{"compound": "monoclinic Ca2Co2CSi", "space_group": "C2/m, no. 12", "method": "N12", "unit cell volume [Å³]": 196.7, "number of formula units Z": 2}
{"compound": "monoclinic TlV3O8", "space_group": "P21/m, no. 11", "method": "PBE+U", "unit cell volume [Å³]": 365.5, "number of formula units Z": 2}
{"compound": "hexagonal AgCuGa2O4", "space_group": "P-6m2, no. 187", "method": "DFT-r2SCAN", "cell volume (Z = 1) [Å³]": 91.43}
{"compound": "Na4AlGe", "space_group": "Amm2", "method": "DFT-r2SCAN", "conventional cell volume [Å³]": 341.0, "number of atoms in the cell": 12}
{"compound": "tetragonal Sr2HfNbO6", "space_group": "I4/m, no. 87", "method": "DFT (LDA)", "volume of the unit cell [Å³]": 257.1, "number of atoms in the cell": 20}
{"compound": "rhombohedral CdBe3Se2Te2", "space_group": "R3m, no. 160", "method": "DFT-HSE06", "unit-cell volume (hexagonal axes) [Å³]": 539.4, "number of formula units Z": 3}
{"compound": "monoclinic Ag2CdGeTe3Se", "space_group": "Cm, no. 8", "method": "HSE06+D3", "volume of the conventional unit cell (16 atoms) [Å³]": 466.1}
{"compound": "VO2(B)", "space_group": "C2/m, no. 12", "method": "MACE-MPA-0 (machine-learned potential)", "volume of the unit cell [Å³]": 289.0, "number of atoms in the cell": 24, "volume per atom [Å³]": 12.04}
{"compound": "cubic Sc3Se3S", "space_group": "I4132, no. 214", "method": "DFT-r2SCAN", "volume of the conventional unit cell [Å³]": 1233, "number of atoms in the cell": 56, "volume per atom [Å³]": 22.02}
{"compound": "monoclinic PbSi3C2Ge2", "space_group": "Pm, no. 6", "method": "DFT-PBE", "unit-cell volume (16 atoms) [Å³]": 280.2}
{"compound": "orthorhombic BaSbF5", "space_group": "Pbcm, no. 57", "method": "DFT-r2SCAN", "unit-cell volume [Å³]": 491.7, "number of formula units Z": 4}
{"compound": "tetragonal Y8Ge5Sb", "space_group": "I-4, no. 82", "method": "DFT-r2SCAN", "volume of the conventional unit cell [Å³]": 707.6, "number of formula units Z": 2}